Computed values

Q: What does r2SCAN give for SrFe$_4$Sb$_{12}$ (space group #204)?
A: The magnetic moment is 0.00 μB/formula unit.

Task: estimate the r2SCAN result for zinc-blende sodium chloride.
Answer: total spin moment per formula unit 0.00 μB

Q: What does LDA+U give for Bi$_2$FeScO$_6$ (space group #146) (remark: another spin order may be lower)?
A: The magnetic moment is 5.0 μB per formula unit.

Q: What does r2SCAN+rVV10 give for BaLaSb (space group #139) (remark: the magnetic order is undecided)?
A: The magnetic moment is 0.77 μB/formula unit.

Q: What does r2SCAN give for SrSi$_2$ (strontium disilicide) (space group #164)?
A: The total spin moment per formula unit is 0.00 μB.

Task: estimate the r2SCAN result for Sc$_3$Zr$_5$N$_8$ (space group #166).
Answer: magnetic moment per formula unit 0.00 μB

Q: What does r2SCAN give for Ru$_4$SiP (space group #11) (remark: the magnetic order is undecided)?
A: The magnetic moment per formula unit is 0.88 μB.

Task: estimate the r2SCANh result for SrFe4V2O12 (space group R3m).
Answer: total spin moment 0.00 μB per formula unit

Q: What does r2SCAN give for Mg$_2$AlTaO$_6$ (space group #146)?
A: The magnetic moment is 0.00 μB/formula unit.

Q: What does r2SCAN give for CrWF$_6$ (space group #225)?
A: The magnetic moment is 0.00 μB/formula unit.

Q: What does r2SCAN give for SmScO$_3$ (samarium scandate) (space group #73) (remark: 4f moments left out)?
A: The net magnetic moment is 0.00 μB/formula unit.

Q: What does r2SCAN+U give for FeHfF$_6$ (space group #2)?
A: The total magnetization is 0.00 μB per formula unit.

Q: What does r2SCANh give for Ba2Ag2PbBi2Te4 (space group P-3m1)?
A: The total spin moment is 0.00 μB/formula unit.

Task: estimate the r2SCAN+U result for LaMo$_2$F$_{11}$ (space group #72).
Answer: total magnetization 0.00 μB per formula unit

Q: What does r2SCAN give for Na4B2O5 (space group C2/c)?
A: The total spin moment is 0.00 μB per formula unit.

Q: What does r2SCAN give for Cs$_2$NaAlF$_6$ (space group #225)?
A: The net magnetic moment is 0.00 μB per formula unit.